Calculated properties

## CsHg₂AlSe₄ in I222
r2SCAN with spin–orbit coupling results
valence spin splitting: 28 meV
valence spin splitting coefficient α: 0.25 eV Å
conduction spin splitting: 0.00 meV
conduction spin splitting coefficient α: 0.11 eV Å

## Sr2InGaO5 in Cmc21, at 300 K
r²SCAN results
lattice thermal conductivity within one 100 nm grain (a): 5.8 W/(m K)
lattice thermal conductivity within one 100 nm grain (b): 2.4 W/(m K)
lattice thermal conductivity within one 100 nm grain (c): 2.4 W/(m K)

## Zr₂MoCu in Fm3̄m
r²SCAN results
colour CIELAB (L*): 82
colour CIELAB (a*): 3
colour CIELAB (b*): 12
colour CIELAB (C*): 12

## BaO (barium monoxide) in P6₃/mmc, electrons in the conduction band
r2SCAN with spin–orbit coupling results
Seebeck coefficient at 600 K (doping 1e+18 per cm³): -496 μV/K
Seebeck coefficient at 600 K (doping 1e+19 per cm³): -303 μV/K
Seebeck coefficient at 600 K (doping 1e+20 per cm³): -152 μV/K
Seebeck coefficient at 600 K (doping 1e+21 per cm³): -70 μV/K

## ordered MoSe₁.₂₅Te₀.₇₅ in P3m1
BEEF-vdW results
electron effective mass: 0.74 electron masses

## Cu₂InGaS₄ in I4̄, under uniaxial strain of +1.5% in the [110] direction, other dimensions fixed
DFT-LDA results
energy relative to the unstrained cell: 1.854 meV/atom
uniaxial stress, positive in tension: 2.059 GPa

## BaMgGaAl₂ in Imm2
r²SCAN results
electrons per atom (filled shells, Ba 5p): 5.9
band centre from the Fermi level (filled shells, Ba 5p): -13.42 eV
electrons per atom (filled shells, Ga 4s): 1.3
band centre from the Fermi level (filled shells, Ga 4s): -6.34 eV
electrons per atom (filled shells, Ga 4p): 2.9
band centre from the Fermi level (filled shells, Ga 4p): -2.06 eV

## CsRb2PuBr5 in Immm
r2SCAN+rVV10 results
site moments (Pu): 5.39 μB

## Mg₀.₇₃₃Zn₀.₂₆₇SiAs₂ in I4̄2d, random solid solution
HSE results
gaps to the conduction edge at other points (near k = (0.07, 0, 1)): 2.12 eV

## ordered Co₄Sn₀.₅Ge₀.₅ in C2/m
MACE-MPA-0 (machine-learned potential) results
volume: 13.5 Å³ per atom

## PrPtSb in P6₃mc
HSE results
remark: 4f levels left out
calculated band gap: 0.00 eV

## Na₂ThCl₆ in P4₂/mnm
r2SCAN+rVV10 results
magnetic moment: 0.00 μB per atom